Calculated properties

Eu5Zn2Ga7 (Cmcm) was studied in PBE+U, where its volume of the conventional unit cell equals 1348 Å³ and its number of formula units Z equals 4.
Within DFT-PBEsol, rhombohedral Np2NSb (R-3m) is found to have a cell volume (hexagonal axes) of 229.7 Å³ and a number of formula units Z of 3.
LuCr3Se6 (C2/m) was studied in r2SCAN+rVV10, where its volume of the conventional unit cell equals 440.0 Å³, its number of formula units Z equals 2 and its volume per atom equals 22.00 Å³.
Within DFT (r2SCAN), cubic CrMn2Ir (Fm-3m) (remark: doubtful: the run may have ended in a false, metastable or unconverged electronic or spin state) is found to have a cell volume V of 233.2 Å³ and a number of formula units Z of 4.
kesterite Cu2ZnSiTe4 was studied in DFT-PBE, where its cell volume equals 437.6 Å³ and its number of atoms in the cell equals 16.
Within DFT (r2SCAN), orthorhombic LiPt5Cu3 (Pmmm) is found to have a conventional cell volume of 246.1 Å³, a number of atoms in the cell of 18 and a volume per atom of 13.67 Å³.
hexagonal SrCuGe (P63/mmc) was studied in HSE03, where its cell volume (Z = 2) equals 143.3 Å³ and its volume per atom equals 23.88 Å³.
Within DFT (r2SCAN), NH4NaLi2Lu3Be2F17 (R3) is found to have a cell volume (hexagonal axes, Z = 3) of 978.3 Å³.
hexagonal CsRbLa2O4 (P-6m2) was studied in DFT-PBEsol, where its cell volume (8 atoms) equals 159.0 Å³.
cubic NbRu2In (Fm-3m) was studied in DFT-PBEsol, where its volume of the conventional unit cell equals 250.6 Å³, its number of atoms in the cell equals 16 and its volume per atom equals 15.66 Å³.
Within PET-OMat-S (machine-learned potential), Ta2NbRh9 (P-3m1) is found to have a unit cell volume of 177.2 Å³ and a number of formula units Z of 1.
Within DFT (LDA), GaBrI2 (Cm) is found to have a unit-cell volume (Z = 2) of 273.5 Å³.
Within DFT-PBEsol, PdNi6Co3Sn2 (P-3m1) is found to have a cell volume V of 147.4 Å³ and a number of formula units Z of 1.
Within MACE-MPA-0 (machine-learned potential), orthorhombic FeNiB2 (Imma) is found to have a unit-cell volume of 125.6 Å³ and a number of atoms in the cell of 16.
Within DFT (r2SCAN), triclinic TlPbLaSi3O9 (P-1) is found to have a unit-cell volume of 451.8 Å³, a number of atoms in the cell of 30 and a volume per atom of 15.06 Å³.
monoclinic W3Te2S4 (C2/c) was studied in r2SCAN+rVV10, where its volume of the conventional unit cell (36 atoms) equals 755.3 Å³ and its volume per atom equals 20.98 Å³.
Within DFT-PBEsol, orthorhombic HfScNb2 (Cmm2) is found to have a unit cell volume (8 atoms) of 157.6 Å³.
triclinic Ga6AlBN4As4 (P1) was studied in DFT (r2SCAN), where its unit cell volume equals 248.8 Å³ and its number of formula units Z equals 1.
Within DFT (r2SCAN), rhombohedral ScMg5Au4 (R-3m) is found to have a unit cell volume (hexagonal axes, Z = 6) of 1112 Å³.
BaAu2 (P6/mmm) was studied in DFT (r2SCAN), where its volume of the unit cell equals 85.14 Å³ and its number of atoms in the cell equals 3.
Within DFT-PBE, hexagonal InN (P63/mmc) is found to have a volume of the unit cell (Z = 2) of 53.89 Å³.
trigonal InGaSb2 (P3m1) was studied in DFT (LDA), where its cell volume V equals 123.0 Å³ and its number of formula units Z equals 1.
trigonal Ti6Nb2N (P-3m1) was studied in DFT (r2SCAN), where its cell volume V (Z = 1) equals 144.8 Å³.
Within SevenNet-l3i5 (machine-learned potential), tetragonal Sr4CaCdPNBi2 (P4mm) is found to have a unit-cell volume of 310.9 Å³ and a number of atoms in the cell of 10.